r2SCAN+rVV10 gives potassium hexaiodotechnetate(IV) (K2TcI6) (space group P2_1/c) a unit-cell volume of 687.1 Å³ and a number of formula units Z of 2. r2SCAN+U gives Cu2MoO4 (space group P2/c) a unit-cell volume of 173.9 Å³, a number of atoms in the cell of 14 and a volume per atom of 12.42 Å³. r2SCAN+SOC gives Au4Cu2LiZn2 (space group C2/m) a unit-cell volume of 265.1 Å³ and a number of atoms in the cell of 18. MACE-MPA-0 (machine-learned potential) predicts that ZnSbP (space group P1) has a unit-cell volume (Z = 2) of 142.7 Å³.